Simulation summary

At the PBE+U level, orthorhombic K$_{3}$CoNiO$_{4}$ (Cmcm) shows a volume of the conventional unit cell (36 atoms) of 603.4 Å³ and a volume per atom of 16.76 Å³.
According to r2SCAN+D3(BJ)-ATM, hexagonal lithium peroxide (LiO) (P$\bar{6}$m2) has a conventional cell volume (4 atoms) of 32.20 Å³.
According to Stillinger-Weber (force field), orthorhombic Hg$_{4}$STe$_{3}$ (Pmm2) has a unit cell volume (8 atoms) of 250.0 Å³ and a volume per atom of 31.25 Å³.
According to DFT (LDA), tetragonal W$_{4}$Cr$_{5}$ (I4/mmm) has a volume of the unit cell (Z = 2) of 234.5 Å³.
According to DFT-r2SCAN, K2LiAlH6 (R-3m) has a cell volume V (hexagonal axes, 60 atoms) of 727.8 Å³ and a volume per atom of 12.13 Å³.
At the r2SCAN+rVV10 level, C16H12BrNO5S (P-1) shows a unit cell volume (72 atoms) of 755.3 Å³ and a volume per atom of 10.49 Å³.
At the GFN1-xTB (tight binding) level, Al5P3As2 (R3m) shows a unit cell volume (hexagonal axes) of 643.7 Å³ and a number of formula units Z of 3.
According to DFT-r2SCAN, CuPt<sub>2</sub>B (#160) has a volume of the unit cell (hexagonal axes, 12 atoms) of 152.9 Å³.
According to r2SCAN+rVV10, monoclinic Cd$_{2}$ZnSe$_{3}$ (Cc) has a unit-cell volume (24 atoms) of 629.3 Å³.
According to DFT-r2SCAN, monoclinic Y$_{4}$CoGe$_{8}$ (Cm) has a cell volume V of 521.3 Å³, a number of formula units Z of 2 and a volume per atom of 20.05 Å³.
According to OFR2, trigonal NbV$_{3}$CN$_{3}$ (P3m1) (remark: doubtful) has a unit cell volume of 74.94 Å³, a number of atoms in the cell of 8 and a volume per atom of 9.367 Å³.
According to DFT-PBE, orthorhombic Zn$_{2}$CdS$_{3}$ (Cmc2$_{1}$) has a volume of the conventional unit cell (24 atoms) of 527.4 Å³.
According to DFT-r2SCAN, orthorhombic Rh$_{8}$B (Cmcm) has a unit-cell volume (36 atoms) of 466.9 Å³ and a volume per atom of 12.97 Å³.
According to DFT (LDA), rhombohedral Mo$_{2}$Ru$_{4}$AgAl (R$\bar{3}$m) has a unit cell volume (hexagonal axes, Z = 3) of 335.8 Å³.
According to HSE06+D3, HfS2Cl2 (P-1) has a conventional cell volume (10 atoms) of 225.4 Å³.
At the HISS level, orthorhombic Ga$_{5}$As$_{3}$Se$_{3}$ (Pmm2) shows a volume of the conventional unit cell of 260.8 Å³, a number of formula units Z of 1 and a volume per atom of 23.71 Å³.
At the rVV10 level, B1 calcium oxide shows a unit cell volume of 112.4 Å³, a number of atoms in the cell of 8 and a volume per atom of 14.05 Å³.
At the MACE-MPA-0 (machine-learned potential) level, monoclinic BaPb$_{2}$O$_{3}$ (C2/c) shows a cell volume V (24 atoms) of 555.7 Å³.
According to rVV10, SiTeBr2 (C2/m) has a cell volume V of 460.5 Å³ and a number of atoms in the cell of 16.
According to DFT-r2SCAN, tetragonal YSc$_{2}$SnB (P4/mmm) has a unit-cell volume of 109.4 Å³, a number of formula units Z of 1 and a volume per atom of 21.87 Å³.
At the DFT-PBEsol level, rhombohedral Zr$_{2}$InN (R3m) shows a volume of the unit cell (hexagonal axes, 12 atoms) of 204.6 Å³.
At the HSE06+D3 level, monoclinic BiCuO$_{2}$ (P2$_{1}$/m) shows a unit cell volume of 124.5 Å³ and a number of formula units Z of 2.
According to DFT-HSE06, trigonal MgZnSeS (P3m1) has a volume of the unit cell of 92.04 Å³ and a number of atoms in the cell of 4.
At the DFT-r2SCAN level, cubic MoSI (F$\bar{4}$3m) shows a cell volume V (48 atoms) of 1148 Å³.